Calculated properties

1. Au3 Ge1 Na1 (Pa3̄): r2SCAN volume of the conventional unit cell 751.2 Å³, number of formula units Z 8
2. TiNbGe2 (Cmmm): PET-OMat-S (machine-learned potential) volume of the conventional unit cell (8 atoms) 134.1 Å³, volume per atom 16.76 Å³
3. As4 Bi4 Cd3 Hg1 (P3m1): r2SCAN+SOC volume of the conventional unit cell 321.7 Å³, number of formula units Z 1
4. iridium: PBE volume of the conventional unit cell 57.77 Å³, number of atoms in the cell 4